Calculated properties

1. CsMgCl3 (P6_3/mmc): r²SCAN+rVV10 root-mean-square displacement of cesium along the c axis at 298 K 0.196 Å, rms thermal displacement of Cs atoms normal to the c axis at 298 K 0.148 Å, root-mean-square displacement of magnesium along the c axis at 298 K 0.117 Å, rms thermal displacement of Mg atoms normal to the c axis at 298 K 0.136 Å, root-mean-square displacement of chlorine along the c axis at 298 K 0.140 Å, rms thermal displacement of Cl atoms normal to the c axis at 298 K 0.139 Å